Simulation summary

V4Mo3Pd (space group P4/mmm) by r²SCAN => real part of the relative permittivity at 633 nm -9.7, imaginary permittivity ε″ at 633 nm 30
Ti4Zn3Al2 (space group C2/m) by r²SCAN => V/N 15.7 A^3/atom
YMn4B (space group P6/mmm) by r²SCAN => wavelength of the dip in reflectivity 410 nm, reflectance R(λ_dip) 43 %
Sc8ZnPt15 (space group C2) by rev-vdW-DF2 => DOS near EF (about ±0.4 eV) 0.281 states/eV per atom
LiMnO(AsO4) (space group P-1), at 600 K by r2SCAN+U => third-order force as a percentage of the second-order force for classical thermal displacements 22, four-phonon share of heat-carrying phonon scattering in per cent 19, coherence contribution to lattice thermal conductivity in percent 24
Y3Rh2Ge2 (space group Pbcm) by r²SCAN => mean Bader effective charge QB of Y 1.61 e, mean Bader effective charge QB of Rh -1.36 e, mean Bader effective charge QB of Ge -1.06 e
CeFe4As12 (space group Im-3) by r²SCAN => free-carrier plasma frequency 0.28 eV, Fermi velocity vF (rms) 1.03 ×10⁵ m/s, product of resistivity and mean free path 878 ×10⁻¹⁶ Ω m², transport spin polarization 100 %
Mg2CoCr3S8 (space group R-3m), at 600 K by r²SCAN => frequency below which phonons contribute 50% of κL in 100 nm grains 87 cm-1, frequency below which phonons contribute 90% of κL in 100 nm grains 210 cm-1